Computed values

| Compound | Space group | Method | Remark | Result |
|---|---|---|---|---|
| Sr₂PtSeO₆ | C2/m | DFT (r2SCAN) | - | unit-cell volume (20 atoms) 300.2 Å³ |
| In3GaS2Se4 | Cm | DFT (r2SCAN) | - | cell volume (20 atoms) 646.5 Å³; volume per atom 32.33 Å³ |
| ordered BeSe₀.₇₅S₀.₂₅ | P6₃mc | hybrid DFT (HSE06) | - | cell volume 261.6 Å³; number of atoms in the cell 16 |
| Pb₂ZrTiO₆ | Amm2 | PBE+U | - | unit-cell volume 279.6 Å³; number of atoms in the cell 20 |
| ordered SrMg₀.₂₅Zn₀.₇₅ | I4/mmm | DFT (r2SCAN) | - | volume of the conventional unit cell 989.4 Å³; number of atoms in the cell 32 |
| ordered Cs₀.₅Na₀.₅Br | P4/nmm | HSE12s | - | cell volume V (8 atoms) 313.4 Å³ |
| MgRu₆As₂P₂ | Amm2 | PET-MAD-S 1.6 (machine-learned potential) | - | cell volume (22 atoms) 313.8 Å³ |
| cubic SrF₂ | Fm3̄m | PET-MAD-S 1.6 (machine-learned potential) | - | conventional cell volume 194.6 Å³; number of atoms in the cell 12 |
| TiCo₅Al₄ | P4/mmm | DFT (r2SCAN) | - | conventional cell volume 117.8 Å³; number of atoms in the cell 10 |
| Ta₃VC₂ | Pm | PET-OMAD-S (machine-learned potential) | - | unit-cell volume (6 atoms) 77.39 Å³ |
| Rb2Pb2AsBi | P3m1 | DFT (PBEsol) | - | cell volume (Z = 1) 227.9 Å³; volume per atom 37.99 Å³ |
| Cd₂HgTe₃ | Cc | hybrid DFT (HSE06) | - | unit cell volume (Z = 4) 848.5 Å³ |
| Ti₄Ta₂NbMoC₈ | Pm | PET-OMAD-S (machine-learned potential) | - | unit cell volume 165.3 Å³; number of formula units Z 1; volume per atom 10.33 Å³ |
| InGa2As2Sb | P3m1 | PBE+D3(BJ) | - | conventional cell volume 164.2 Å³; number of atoms in the cell 6; volume per atom 27.37 Å³ |
| YNi5 | P6/mmm | DFT (PBEsol) | - | volume of the conventional unit cell (6 atoms) 78.17 Å³; volume per atom 13.03 Å³ |
| Ni(OH)₂ | P3̄m1 | r2SCAN+U+rVV10 | - | cell volume (Z = 1) 37.80 Å³ |
| CuAu-ordered InGaP₂ | P4̄m2 | r2SCAN+rVV10 | - | unit cell volume 90.68 Å³; number of formula units Z 1; volume per atom 22.67 Å³ |
| MgHg2Se3 | Cmc21 | DFT (LDA) | - | volume of the conventional unit cell (24 atoms) 656.9 Å³; volume per atom 27.37 Å³ |
| RuSe₄ | C2/m | rev-vdW-DF2 | - | unit cell volume (Z = 2) 212.4 Å³ |
| cubic Laves phase TiCo₂ | - | DFT (PBEsol) | doubtful | conventional cell volume (Z = 8) 280.2 Å³; volume per atom 11.68 Å³ |
| TlSe-type TlInS₂ | - | r2SCAN+rVV10 | - | unit-cell volume 404.7 Å³; number of atoms in the cell 16 |
| ordered Pd₄Se₀.₅S₀.₅ | P4̄ | PET-MAD-S 1.6 (machine-learned potential) | - | cell volume V 154.6 Å³; number of atoms in the cell 10; volume per atom 15.46 Å³ |
| LiF | Fm-3m | DFT (LDA) | - | unit cell volume (8 atoms) 60.25 Å³; volume per atom 7.531 Å³ |
| TlHgO₂Cl | C2/m | hybrid DFT (HSE06) | - | unit cell volume 370.0 Å³; number of atoms in the cell 20 |
| CsRbH₂BrCl₃ | C2 | DFT (r2SCAN) | - | volume of the conventional unit cell 474.8 Å³; number of formula units Z 2 |
| Cu4Si3 | I4/mmm | DFT (r2SCAN) | - | unit cell volume (Z = 2) 177.2 Å³ |
| pyrite-type SnO₂ | Pa3̄ | DFT (PBE) | - | cell volume V 138.2 Å³; number of atoms in the cell 12 |
| Fe2PdNi5 | Pbam | DFT (PBEsol) | - | cell volume V (16 atoms) 179.4 Å³; volume per atom 11.22 Å³ |
| Y5Sn3 | P63/mcm | DFT (r2SCAN) | - | unit cell volume (Z = 2) 458.2 Å³ |
| Sc₃Au₄Al₂ | C2/m | DFT (r2SCAN) | - | unit-cell volume 333.5 Å³; number of formula units Z 2 |
| Cd8S7O | P3m1 | PET-MAD-S 1.6 (machine-learned potential) | - | cell volume V 383.2 Å³; number of atoms in the cell 16 |
| Nb2CAs MAX phase | P63/mmc | PET-OMAD-S (machine-learned potential) | - | cell volume 112.5 Å³; number of formula units Z 2 |